With r2SCAN, we obtain for amorphous Ni50B33W17 (remark: a learned potential made the glass) a DOS at the Fermi level of 0.53 per eV per atom and a band-structure Sommerfeld coefficient γ_band of 1.6 ×10⁻⁴ k_B/K per atom.